Computed values

## Ni3Au6Sn2Bi in P3m1
GGA-PBEsol results
unit cell volume: 215.9 Å³
number of formula units Z: 1

## chalcopyrite LiGaSe2
LDA results
unit cell volume (Z = 4): 357.3 Å³

## RbKSnO2 in P2_1/m, #11
r²SCAN results
unit cell volume: 249.8 Å³
number of atoms in the cell: 10

## LiPbMnTa2S5 in P3m1, #156
r²SCAN results
unit cell volume: 189.8 Å³
number of formula units Z: 1